First-principles data

| compound | space group | system | theory | result |
|---|---|---|---|---|
| Hf3Zn3N(111) slab | Fd-3m, cubic | terminated by 3 Zn over 3 Hf and, on the other side, terminated by 3 Hf over ZnN3 | DFT-r2SCAN | average surface energy of the two slab faces 1.91 J/m^2; mean surface stress (fxx + fyy)/2 (tension positive) 2.8 N/m |
| LaPd2SbP | P4/nmm | (001) surface, ending in 2 Pd over Sb and, on the other side, ending in Sb over La | DFT-r2SCAN | average surface energy of the two slab faces 1.20 J/m^2; mean surface stress (fxx + fyy)/2 (tension positive) 0.6 N/m |
| BaUO4(010) slab | Pbcm, orthorhombic | terminated by 2 O over O and, on the other side, terminated by Ba over 2 O | DFT-r2SCAN | average surface energy of the two slab faces 0.86 J/m^2; occupied surface-state level above the bulk VBM 0.16 eV; mean surface stress (fxx + fyy)/2 (tension positive) -0.2 N/m |
| GaV2O5 | P-1 | (010) surface, ending in 2 O over 2 O and 2 Ga and, on the other side, ending in 2 O over V2O2 | DFT-r2SCAN | average surface energy of the two slab faces 1.14 J/m^2; mean surface stress (fxx + fyy)/2 (tension positive) 1.0 N/m |
| B2 RhBe(111) slab | - | terminated by Be over Rh and, on the other side, terminated by Rh over Be | DFT-r2SCAN | average surface energy of the two slab faces 2.90 J/m^2; mean surface stress (fxx + fyy)/2 (tension positive) 3.2 N/m |
| CaNi2Si | P63/mmc | (10-11) surface, ending in Si over Ni and, on the other side, ending in Ni over Ni and Ca | DFT-r2SCAN | average surface energy of the two slab faces 1.69 J/m^2; mean surface stress (fxx + fyy)/2 (tension positive) 0.8 N/m |
| Nb3S5 | P1 | (100) surface, ending in S over S, Nb and S and, on the other side, ending in NbS over S and NbS | DFT-r2SCAN | average surface energy of the two slab faces 0.92 J/m^2; mean surface stress (fxx + fyy)/2 (tension positive) 0.7 N/m |
| Rh7Bi4S4(110) slab | C2/m, monoclinic | terminated by 2 Rh over Rh and, on the other side, terminated by Rh over 2 S | DFT-r2SCAN | average surface energy of the two slab faces 0.96 J/m^2; mean surface stress (fxx + fyy)/2 (tension positive) 0.7 N/m |
| ScAg2Al(111) slab | Fm-3m, cubic | terminated by a half-occupied layer of Ag over Sc and, on the other side, terminated by a half-occupied layer of Ag over Al | DFT-r2SCAN | average surface energy of the two slab faces 1.42 J/m^2; mean surface stress (fxx + fyy)/2 (tension positive) 1.5 N/m |
| CaAu5Zn(110) slab | I-4m2, tetragonal | terminated by a half-occupied layer of Au over AuZn and, on the other side, terminated by a half-occupied layer of Au over CaAu2 | DFT-r2SCAN | average surface energy of the two slab faces 0.94 J/m^2; mean surface stress (fxx + fyy)/2 (tension positive) 1.6 N/m |
| Mn3Co3Ga2(001) slab | Pmmm, orthorhombic | terminated by MnCo over MnGa and, on the other side, terminated by MnGa over 2 Co | DFT-r2SCAN | average surface energy of the two slab faces 1.76 J/m^2; mean surface stress (fxx + fyy)/2 (tension positive) 1.8 N/m |
| Sr8N4S(311) slab | F-43m, cubic | terminated by a half-occupied layer of Sr over N, 2 Sr, Sr and Sr and, on the other side, terminated by a half-occupied layer of Sr over Sr and Sr | r2SCAN+rVV10 | average surface energy of the two slab faces 0.61 J/m^2; mean surface stress (fxx + fyy)/2 (tension positive) 1.0 N/m |
| Tm2ReB6(010) slab | Pbam, orthorhombic | terminated by B over TmB and, on the other side, terminated by B over B | DFT-r2SCAN | average surface energy of the two slab faces 2.77 J/m^2; mean surface stress (fxx + fyy)/2 (tension positive) 1.0 N/m |
| Sc3HfAl8(10-11) slab | R3m, rhombohedral | terminated by a half-occupied layer of Al over Sc, 3 Al, Sc, Al and Hf and, on the other side, terminated by a half-occupied layer of Al over Sc, 3 Al and Hf | DFT-r2SCAN | average surface energy of the two slab faces 1.55 J/m^2; mean surface stress (fxx + fyy)/2 (tension positive) 1.7 N/m |
| C15 ZrZn2(110) slab | - | terminated by Zn over ZrZn and, on the other side, terminated by ZrZn over Zn | DFT-r2SCAN | average surface energy of the two slab faces 1.77 J/m^2; mean surface stress (fxx + fyy)/2 (tension positive) 1.3 N/m |
| Ti2Ni2Ir2ZnAl(001) slab | P-4m2, tetragonal | terminated by NiIr over TiAl and, on the other side, terminated by TiZn over NiIr | DFT-r2SCAN | average surface energy of the two slab faces 2.39 J/m^2; mean surface stress (fxx + fyy)/2 (tension positive) 2.4 N/m |